Au-In-Sn compound Au₃In₃Sn₂ (No. 25) by DFT-HSE06 (remark: doubtful: it includes the strain energy of another functional's geometry) → E_form 0.01 eV atom⁻¹
potassium mercury ruthenium bromide (KHg₂RuBr₈) (No. 2) by r2SCAN+rVV10 → abs(m_spin) on Ru (SOC) 0.76 Bohr magnetons, total spin mag. moment incl. SO coupling 0.99 μB per formula unit
calcite-type YbBO₃ by DFT-HSE06 → high-frequency dielectric constant 3.14, n 1.77, birefringence 0.078, below-bandgap Fresnel reflectance 0.078, α_e 5.67 Å³ per formula unit; vs expt.: YbBO3 (phase not stated): refractive index 1.822 (at 589 nm, greatest principal value)
Ag2FeSn3Se8 (R-3m) by DFT-HSE06 → calculated minimum direct band gap 0.32 eV
GeS₂ (No. 137), In at the Ge position (In_Ge), 1 of 18 replaced by DFT (LDA) (remark: doubtful: the moment doesn't fit the electron count, so bands are partly filled on this k-mesh) → net spin magnetic moment per cell 0.743 Bohr magnetons, largest atomic spin magnetic moment 0.054 Bohr magnetons
Mn-Fe compound MnFe₇ (No. 225) by WC → near-Fermi-level density of states (DOS, window half-width ≈ 0.2 eV) 1.112 states/eV per atom, spin polarization near the Fermi level -59.04 %, largest atomic spin magnetic moment 3.067 Bohr magnetons
lithium rhodium zirconium oxide (Li₄RhZrO₆) (No. 5) by DFT-r2SCAN → valence-band effective DOS at room temperature 2.1e+20 per cm³, E(VB) − E(VB−1) in the spin channel of the valence-band maximum 0.13 eV, ΔE to VB top of opposite spin 0.21 eV
silver copper aluminum selenide (Ag₂CuAlSe₄) (No. 82) by DFT-HSE06 → calculated energy band gap 0.00 eV
V6C5 (P3112), (10-10) surface, ending in V2C (out of V4C4) over V2C5 by DFT-r2SCAN → vacuum work function 3.42 eV
Hf3SSeTe4 (P3m1) by MN15-L → near-Fermi-level density of states (DOS, window half-width ≈ 0.2 eV) 0.168 states/eV per atom
yttrium tin fluoride (YSnF₇) (No. 4) by DFT-r2SCAN (remark: signs depend on the cell's orientation) → ionic contribution to the electro-optic coefficient r32 0.60 pm/V, ionic contribution to the electro-optic coefficient r22 0.48 pm/V, ionic contribution to the electro-optic coefficient r43 0.17 pm/V, ionic contribution to the electro-optic coefficient r52 0.19 pm/V, ionic contribution to the electro-optic coefficient r12 0.21 pm/V, ionic contribution to the electro-optic coefficient r61 0.07 pm/V
WMoS4 (Pc), sheet, 1 layer by HSE06+D3 → valence band maximum below the vacuum level 6.22 eV
KPN₂ (No. 122) by r2SCAN shifted to the HSE06 gap → long-wavelength refractive index 1.96, high-frequency dielectric constant 3.83, real part of the complex refractive index at 589 nm 1.99, Δn(λ → ∞) 0.030, birefringence (λ = 589 nm) 0.033, V-number 40
MgZn₂SeTe₂ (No. 71) by DFT-PBEsol → E_form -0.44 eV atom⁻¹
Sc₃RhPdGa₃Ge (No. 174) by DFT-r2SCAN → optical absorption per unit volume of a small spherical particle in water between 400 and 700 nm 13 μm²/μm³, optical absorption per unit volume of a small spherical particle in water between 700 and 1350 nm 4.6 μm²/μm³
alpha-Sn, (311) surface, 7.9 Å film with H-terminated surfaces by DFT-PBEsol → surface electron affinity 3.91 eV
nickel palladium phosphide (NiPdP₄) (No. 2) by DFT-HSE06 → calculated energy band gap 0.85 eV
V-Ru-Rh-Ir compound VRu₂Rh₈Ir (No. 139) by DFT-r2SCAN → E_form -0.16 eV atom⁻¹
KNaNdTaO₅ (No. 129), Ba at the K position (Ba_K) by DD-RSH-CAM (remark: further charges may be stable; 4f levels left out) → (1+/0) CTL above the VBM 6.05 eV, (1+/0) CTL below the CBM 0.76 eV
SeS (No. 1), (001)-plane biaxial strain: +2% by PBEsol+D3(BJ) (remark: doubtful) → direction-averaged hole mass m_h (harmonic mean) 0.879 mₑ
Mn-Co-Ni compound MnCoNi₂ (No. 123) by DFT-r2SCAN → μ_0M_s 1.76 T, degree of spin polarisation at the Fermi energy -39 %
barium palladium arsenide (BaPdAs) (No. 198) by r2SCAN+rVV10 → E_form -1.07 eV atom⁻¹
nickel niobium oxide (NiNb₂O₆) (No. 150) by r2SCAN+U → slope of ln(magnetic moment) vs. ln(volume) 0.03, bulk modulus B 195 GPa
tetragonal ThOSe(001)/orthorhombic LaOS(201) stack by r2SCAN+rVV10 → work of separation 0.885 J/m², minimum interfacial distance 2.22 Å, interface dipole Δ 1.68 eV